formula  case  functional  D(E) averaged from about 0.2 eV below to about 0.2 eV above E$_{F}$ [states/eV per atom]  average Fermi velocity [10⁵ m/s]  ΔE vs. the undeformed cell [meV per atom]  average in-plane normal stress (+ tensile, − compressive) [GPa]
1T-HfTe$_{2}$  ε$_{biax}$ = -2.4% in the (0001) plane  r2SCAN+D3(BJ)  0.236  4.764  11.22  -2.472